First-principles data

With PBEsol, we obtain for the defect in Si with 1 extra As and 3 extra Si (q = +2, structure 858849) a net change in energy since the start of -0.85 eV.
With PBEsol, we obtain for HfO2: polar orthorhombic HfO2 with 1 C, 1 Ti and 1 H added, and 1 Hf removed, in charge state +1, structure 0cb4e2 a net change in energy since the start of -1.87 eV.